First-principles data

Calculations on In2SeI4 in I4/mmm with DFT-PBEsol yield a lowest optical phonon at the zone centre (negative if imaginary) of 28.40 cm⁻¹.